Computed values

silver monobromide (AgBr) (space group P4̄2₁m)
functional: r2SCAN
unit cell volume (8 atoms): 201.3 Å³

C₂H₆Hg (space group P2₁/c)
functional: PET-MAD-S 1.6+D3(BJ) (machine-learned potential)
conventional cell volume (Z = 4): 382.9 Å³

Na₂CrMoO₄ (space group P2/m)
functional: r2SCAN+U
unit cell volume: 87.68 Å³
number of formula units Z: 1

disodium sulfite (Na₂SO₃) (space group P3̄)
functional: r2SCAN0
unit-cell volume: 153.0 Å³
number of atoms in the cell: 12
volume per atom: 12.75 Å³

ordered WGe₀.₅Si₀.₅O₄ (space group Imm2)
functional: SevenNet-l3i5 (machine-learned potential)
cell volume: 255.9 Å³
number of atoms in the cell: 24

Sc3AlIn2N6 (space group Cm)
functional: PET-MAD-S 1.6+D3(BJ) (machine-learned potential)
conventional cell volume (24 atoms): 266.3 Å³

Sc₂YAl₂N₅ (space group R3̄m)
functional: PET-MAD-S 1.6 (machine-learned potential)
conventional cell volume (hexagonal axes): 321.0 Å³
number of formula units Z: 3

ordered Hg₀.₄Zn₀.₆S (space group R3m)
functional: PET-OMat-S (machine-learned potential)
cell volume V (hexagonal axes): 682.6 Å³
number of atoms in the cell: 30

GeO2 (space group Fddd)
functional: rigid-ion Morse (force field)
cell volume: 244.5 Å³
number of atoms in the cell: 24

rutile-type zirconium(IV) oxide
functional: rigid-ion Morse (force field)
unit cell volume (Z = 2): 76.77 Å³
volume per atom: 12.79 Å³

CsKTeF₆ (space group P312)
functional: HSE06
volume of the unit cell (9 atoms): 218.9 Å³

GaV₄S₈ (space group F4̄3m)
functional: RPBE
cell volume V: 955.8 Å³
number of atoms in the cell: 52
volume per atom: 18.38 Å³

Ge2BiSbTe5 (space group Cm)
functional: PBE
unit cell volume (Z = 2): 595.0 Å³
volume per atom: 33.06 Å³

MgAg₆Al (space group P4/mmm)
functional: r2SCAN
volume of the unit cell: 136.3 Å³
number of formula units Z: 1
volume per atom: 17.04 Å³

Zr₄GeSb₇ (space group Pm)
functional: r2SCAN
volume of the conventional unit cell: 282.4 Å³
number of formula units Z: 1
volume per atom: 23.53 Å³

cadmium manganite (CdMn₂O₄) (space group Imma)
functional: HSE03
conventional cell volume: 332.8 Å³
number of formula units Z: 4